KPuSe4 (P4/nbm); HSE06 hybrid DFT; computed VBM–CBM gap: 1.74 eV
CsF4Zn (C2/c); HSE06 hybrid DFT; computed VBM–CBM gap: 1.85 eV